Simulation summary

tetragonal RhPtCuAl6 intermetallic [P4mm, no. 99] | PBEsol+DMFT | electronic heat capacity coefficient γ: 8.730 mJ/(mol K²)
tetragonal ScCoGa5 intermetallic [P4/mmm, no. 123] | r2SCAN | energy above hull: 0.0 meV/atom | cohesive energy: 3.71 eV/atom | states at Fermi level: 0.29 per eV per atom | unenhanced Sommerfeld coefficient: 4.76 mJ/(mol K²) | density: 6.81 g/cm³
monoclinic Nb4Cr2Ga3C3 (niobium chromium gallium carbide) [C2/c, no. 15] | r2SCAN | cohesive energy: 5.76 eV/atom | states at Fermi level: 0.31 per eV per atom | unenhanced Sommerfeld coefficient: 8.6 mJ/(mol K²) | density: 7.35 g/cm³
Mn3Co5 [Cmmm] | r2SCAN | energy above hull: 18 meV/atom | cohesive energy: 4.31 eV/atom | states at Fermi level: 0.41 per eV per atom | unenhanced Sommerfeld coefficient: 7.76 mJ/(mol K²) | density: 8.22 g/cm³
tetragonal La4ScMg3 intermetallic [P4/mmm, no. 123] | r2SCAN | energy above hull: 33 meV/atom | cohesive energy: 3.17 eV/atom | states at Fermi level: 1.06 per eV per atom | unenhanced Sommerfeld coefficient: 20.00 mJ/(mol K²) | density: 4.44 g/cm³
cubic NbIrSn intermetallic [F-43m, no. 216] | PET-OMAD-S (machine-learned potential) | lowest optical phonon at the zone centre (negative if imaginary): 190.1 cm⁻¹ | mean linear thermal expansion coefficient at 300 K: 7.157 10⁻⁶/K | mean Grüneisen parameter at 300 K: 1.939 | heat capacity at constant pressure at 300 K: 71.73 J/(mol K) | entropy at 298.15 K: 101.61 J/(mol K)
rhombohedral Sc4PdPt2Zn intermetallic [R-3m, no. 166] | r2SCAN | energy above hull: 3 meV/atom | cohesive energy: 5.14 eV/atom | states at Fermi level: 0.60 per eV per atom | unenhanced Sommerfeld coefficient: 11.36 mJ/(mol K²) | density: 8.63 g/cm³ | formation energy with spin-orbit coupling: -1.003 eV/atom
orthorhombic CaMnSiO4 [Pnma, no. 62] | r2SCAN+U | isochoric heat capacity (50 K): 15.4 J/(mol K) | isochoric heat capacity (100 K): 51.1 J/(mol K) | isochoric heat capacity (200 K): 100.1 J/(mol K) | isochoric heat capacity (298 K): 126.0 J/(mol K) | isochoric heat capacity (600 K): 157.5 J/(mol K) | isochoric heat capacity (1000 K): 168.0 J/(mol K)